r2SCAN meta-GGA predicts that LiCa3Zr3TaO12 (P21) has a total spin moment per formula unit of 0.00 μB.
r2SCAN meta-GGA predicts that Ir3Si5 (P21/c) has a total spin moment per formula unit of 0.00 μB.
vdW-DF-cx gives Nb2Se (P4/nmm) a total spin moment per formula unit of 0.00 μB.
r2SCAN meta-GGA gives ThMo4Ge2 (Pnnm) a total spin moment per formula unit of 0.00 μB.
r2SCAN+rVV10 predicts that N2S3O2 (C2/c) has a total spin moment per formula unit of 0.00 μB.
WC predicts that Co3PdNi3 (I4mm) (remark: another spin order may be lower) has a total spin moment per formula unit of 7.35 μB.
r2SCAN meta-GGA gives Ti2MnCo6As6 (R-3) (remark: another spin order may be lower) a total spin moment per formula unit of 7.03 μB.
DFT (PBE) gives Y3InN (Pm-3m) a total spin moment per formula unit of 0.00 μB.
HSE06 hybrid DFT gives Mg3HfTi2Pt6 (Cmmm) (remark: another spin order may be lower) a total spin moment per formula unit of 1.63 μB.
M06-SX gives K2BaIrO4 (I-4m2) a total spin moment per formula unit of 0.00 μB.
r2SCAN+U predicts that BeAlCrO4 (Pnma) has a total spin moment per formula unit of 0.00 μB.
r2SCAN+rVV10 gives Li2MnSe2 (Pmma) a total spin moment per formula unit of 0.00 μB.
HSE06 hybrid DFT predicts that Sc3Hf2TaCo6 (Cmmm) (remark: another spin order may be lower) has a total spin moment per formula unit of 4.15 μB.
r2SCAN+rVV10 gives FeS (I-4m2) a total spin moment per formula unit of 0.00 μB.
r2SCAN meta-GGA gives Cs2NdTbTe4 (P2/m) (remark: 4f moments left out) a total spin moment per formula unit of 0.00 μB.
HSE06 hybrid DFT gives CeScSb (I4/mmm) a total spin moment per formula unit of 1.96 μB.
r2SCAN+U predicts that Y2Cu2O5 (P-62m) has a total spin moment per formula unit of 0.00 μB.
r2SCAN meta-GGA predicts that SbMnSe3 (C2/m) has a total spin moment per formula unit of 0.00 μB.
r2SCAN meta-GGA predicts that LiBF4 (P3121) has a total spin moment per formula unit of 0.00 μB.
r2SCAN meta-GGA gives Ni3In2Ge (P-6m2) a total spin moment per formula unit of 0.00 μB.
DFT (PBE) predicts that Na6O2Te (Fm-3m) has a total spin moment per formula unit of 0.00 μB.
r2SCAN meta-GGA predicts that TaPt3 (Pmmn) has a total spin moment per formula unit of 0.00 μB.
r2SCAN+rVV10 gives BeCO3 (P63/m) a total spin moment per formula unit of 0.00 μB.
r2SCAN+U+rVV10 gives Mn2MoO4 (C2/c) a total spin moment per formula unit of 0.00 μB.